{"compound": "beta-CaB2H8", "space_group": "P42/m", "system": "neutral interstitial H, simulation box of 44 atoms", "method": "DFT (LDA)", "theoretical largest gap near EF [eV]": 2.836, "theoretical gap between the highest occupied and lowest unoccupied levels [eV]": 0.000}
{"compound": "Ba2YB2O6Cl", "space_group": "P21/m", "method": "DFT (r2SCAN)", "conduction-band Fröhlich electron–phonon coupling constant": 4.39, "electron polaron stabilization energy [meV]": 203, "e⁻ polaron eff. mass [m₀]": 3.2, "valence-band Fröhlich constant": 7.97, "mean energy of the longitudinal polar phonons [meV]": 43}